Calculations on WNiS₄ (No. 13) with PBEsol+SOC yield an electronic DOS in a window of about ±0.4 eV centered on the Fermi energy of 0.608 states/eV per atom. Calculations on HfZr3Sn2N2 (P3m1) with PBEsol (remark: doubtful) yield an electronic DOS in a window of about ±0.4 eV centered on the Fermi energy of 0.469 states/eV per atom. With mBEEF, we obtain for Ni2SbAsO8 (Imm2) an electronic DOS in a window of about ±0.4 eV centered on the Fermi energy of 0.113 states/eV per atom, a degree of spin polarisation around EF of 97.10 % and a largest local spin magnetic moment μ_spin of 1.048 μB. Calculations on InPtSr (No. 198) with vdW-DF3-opt1 yield an electronic DOS in a window of about ±0.4 eV centered on the Fermi energy of 0.499 states/eV per atom. Calculations on a Pb_Al center in AlZr₅C₂ (No. 187) (1 in 4) with r²SCAN yield an electronic DOS in a window of about ±0.4 eV centered on the Fermi energy of 0.477 states/eV per atom. With PBEsol, we obtain for a Cd_Sn center (6-fold site) in Sn₂Co₃ (No. 12) (1 in 12) (remark: doubtful: it relaxed to a cell whose proportions differ from the given one's by over 8%) an electronic DOS in a window of about ±0.4 eV centered on the Fermi energy of 1.266 states/eV per atom, a degree of spin polarisation around EF of -41.42 %, a total spin magnetic moment of the cell of 9.942 μB and a largest local spin magnetic moment μ_spin of 1.044 μB. Calculations on a Mgᵢ[0] center in Al₁₆Rh₇Ti₆ (No. 225) (29-atom cell) with vdW-DF2 yield an electronic DOS in a window of about ±0.4 eV centered on the Fermi energy of 0.533 states/eV per atom. With PBEsol, we obtain for GaCr (No. 221) (+0.8% uniaxial strain along [111]) an electronic DOS in a window of about ±0.4 eV centered on the Fermi energy of 0.915 states/eV per atom, a largest local spin magnetic moment μ_spin of 2.610 μB, an E_strained − E_unstrained of 0.388 meV/atom and a uniaxial stress σ (positive in tension) of 1.363 GPa. Calculations on PtCuF₆ (No. 163) with r²SCAN yield an electronic DOS in a window of about ±0.4 eV centered on the Fermi energy of 0.340 states/eV per atom, a degree of spin polarisation around EF of -99.86 % and a largest local spin magnetic moment μ_spin of 0.802 μB. With HSE06, we obtain for Al₄FeMnMo₆C₄ (No. 8) (+1.6% uniaxial strain along [010]) an electronic DOS in a window of about ±0.4 eV centered on the Fermi energy of 0.324 states/eV per atom, a degree of spin polarisation around EF of -9.92 % and a largest local spin magnetic moment μ_spin of 2.607 μB. With PBEsol, we obtain for AgGeSb (No. 198) (remark: doubtful) an electronic DOS in a window of about ±0.4 eV centered on the Fermi energy of 0.498 states/eV per atom. With AM05, we obtain for Ba4TiRu3O12 (R-3m) an electronic DOS in a window of about ±0.4 eV centered on the Fermi energy of 0.471 states/eV per atom, a degree of spin polarisation around EF of -12.00 % and a largest local spin magnetic moment μ_spin of 0.684 μB. Calculations on Ga substituting for In (site 1 of 3) in Y2PdIn8 (P4/mmm) (1 in 24) with r²SCAN yield an electronic DOS in a window of about ±0.4 eV centered on the Fermi energy of 0.336 states/eV per atom. Calculations on PtCoSi₄ (No. 123) with SCAN (remark: doubtful) yield an electronic DOS in a window of about ±0.4 eV centered on the Fermi energy of 0.245 states/eV per atom. With HSE06+D3(BJ), we obtain for Ti₃TeSe₅ (No. 157) an electronic DOS in a window of about ±0.4 eV centered on the Fermi energy of 0.209 states/eV per atom, a polycrystalline shear modulus in the Voigt-Reuss-Hill approximation of 35.31 GPa, an aggregate Young's modulus Y (VRH) of 83.17 GPa, a maximum zone-centre vibrational frequency of the computational cell of 334.0 1/cm, a formation energy referenced to the P-3m1 phases of TiTe₂ and TiSe₂ of 7.798 meV/atom and a ν_VRH of 0.177. With PBEsol, we obtain for MoCuF₆ (No. 148) an electronic DOS in a window of about ±0.4 eV centered on the Fermi energy of 0.527 states/eV per atom, a degree of spin polarisation around EF of 96.77 % and a largest local spin magnetic moment μ_spin of 1.103 μB. Calculations on a neutral Al vacancy in MnCoPtAl (F-43m) (32-atom cell) with N12 yield an electronic DOS in a window of about ±0.4 eV centered on the Fermi energy of 0.378 states/eV per atom, a degree of spin polarisation around EF of 50.24 %, a total spin magnetic moment of the cell of 37.04 μB and a largest local spin magnetic moment μ_spin of 3.275 μB. Calculations on a P_C center in Zr₃CN₂ (No. 187) (1 in 6) with r²SCAN yield an electronic DOS in a window of about ±0.4 eV centered on the Fermi energy of 0.265 states/eV per atom. With r²SCAN, we obtain for a Li_Ag center in Ag₂Au₂Sr (No. 139) (1 in 10) an electronic DOS in a window of about ±0.4 eV centered on the Fermi energy of 0.323 states/eV per atom. Calculations on an Ag_Pd center (site 1 of 5) in Pd₁₄MnNb (No. 123) (1 in 28) with r²SCAN yield an electronic DOS in a window of about ±0.4 eV centered on the Fermi energy of 0.879 states/eV per atom, a degree of spin polarisation around EF of -6.47 %, a total spin magnetic moment of the cell of 9.898 μB and a largest local spin magnetic moment μ_spin of 4.098 μB. With AM05, we obtain for La₂PSe (No. 15) an electronic DOS in a window of about ±0.4 eV centered on the Fermi energy of 0.406 states/eV per atom. Calculations on VNbB₂ (No. 11) (P21/m order with 60% unlike pairs) with r²SCAN yield an electronic DOS in a window of about ±0.4 eV centered on the Fermi energy of 0.289 states/eV per atom and an E − E(Amm2 ordering) of 20.99 meV/atom. Calculations on TaAsSe (No. 57) with LDA yield an electronic DOS in a window of about ±0.4 eV centered on the Fermi energy of 0.520 states/eV per atom. Calculations on an In_Mg center (14-fold site) in YMg₃Ca₂ (No. 123) (1 in 12) with GAM yield an electronic DOS in a window of about ±0.4 eV centered on the Fermi energy of 0.856 states/eV per atom.